| formula | space group | method | result |
|---|---|---|---|
| BaCaMgSbAs | Cmc21 | r2SCAN+rVV10 | single-crystal elastic constant C44 24.2 GPa; single-crystal elastic constant C55 24.4 GPa; single-crystal elastic constant C66 35.0 GPa |
| Ca3Zn2Si2 | C2/m, monoclinic | DFT-r2SCAN | single-crystal elastic constant C46 3.1 GPa |
| C10H4N2S4 | P21/c, monoclinic | r2SCAN+rVV10 | single-crystal elastic constant C46 2.6 GPa |
| Hf3Al5 | Pmmm, orthorhombic | DFT-r2SCAN | single-crystal elastic constant C44 96.8 GPa; single-crystal elastic constant C55 85.4 GPa; single-crystal elastic constant C66 104 GPa |
| Sr3LaB24 | Cmmm, orthorhombic | DFT-r2SCAN | single-crystal elastic constant C44 219 GPa; single-crystal elastic constant C55 85.3 GPa; single-crystal elastic constant C66 84.8 GPa |
| VMoCoPt | Pmmm, orthorhombic | DFT-r2SCAN | single-crystal elastic constant C11 309 GPa; single-crystal elastic constant C12 197 GPa; single-crystal elastic constant C13 183 GPa; single-crystal elastic constant C22 339 GPa; single-crystal elastic constant C23 168 GPa; single-crystal elastic constant C33 419 GPa |
| WCoPt | Imm2 | DFT-r2SCAN | single-crystal elastic constant C11 447 GPa; single-crystal elastic constant C12 219 GPa; single-crystal elastic constant C13 135 GPa; single-crystal elastic constant C22 367 GPa; single-crystal elastic constant C23 250 GPa; single-crystal elastic constant C33 458 GPa |
| YIrGe | Pnma, orthorhombic | DFT-r2SCAN | single-crystal elastic constant C44 92.8 GPa; single-crystal elastic constant C55 75.0 GPa; single-crystal elastic constant C66 75.4 GPa |